KLiMg₂P₂ (space group P4/nmm, tetragonal); r2SCANh; ΔEf: -0.85 eV per atom
SrHg₃Ge (space group P4/mmm, tetragonal); r2SCAN; ΔEf: -0.32 eV per atom